Calculated properties

When unstrained InN (wurtzite, P63mc) is measured, a = 3.544 Å (300 K) and the density is 6810 kg/m³, or 6.81 g/cm³ (300 K). indium mononitride (+2.4% biaxial strain in the (0001) plane) was studied in PBEsol, where its lattice parameter along the a axis equals 3.616 angstrom, its c-axis length equals 5.590 angstrom, its mass per unit volume equals 6.759 g/cm3, its mean nearest-neighbor separation equals 2.173 angstrom, its d_min(In–first shell) equals 2.173 angstrom and its longest In–X distance (X = first-shell neighbor) equals 2.179 angstrom.
LiNiAs (Pnma) was studied in r2SCAN, for the best-conducting or the mean polarisation, where its lowest plasmon energy for the most conductive or the average polarisation equals 18.44 eV.